Calculated properties

| Crystal | Space group | Case | Method | Remark | ΔHf [eV/atom] |
|---|---|---|---|---|---|
| SnTiSi₂O₇ | #5 | - | RPA@r2SCAN | - | -2.7 |
| Mg₃HgZn₄Te₈ | #156 | - | PBEsol | - | -0.5 |
| Al₃BAs₄ | #38 | - | LDA | - | -0.2 |
| Sr₂Ga₂O₅ | #61 | - | r2SCANh | - | -2.6 |
| CuAuAg₇ | #149 | - | PBEsol | - | 0.0 |
| beta-TiPt | - | - | WC | doubtful: it includes the strain energy of another functional's geometry | -0.8 |
| Ti₈Al₄CO₃ | #164 | - | r2SCAN | - | -1.4 |
| Na₃Ba₇Ir₂ | #65 | - | r2SCAN | - | -0.2 |
| Zn₂MoO₄(TeO₃) | #4 | - | PBE+D3 | D3 may have made this false | -1.6 |
| Sr₂Ni₂Zn | #15 | - | r2SCAN | - | -0.1 |
| Fe₂Co₃ | #139 | - | r2SCAN | - | -0.2 |
| Mo₀.₆₅Zr₀.₃₅Se₂ | #160 | disordered solid solution | r2SCAN+rVV10 | - | -0.9 |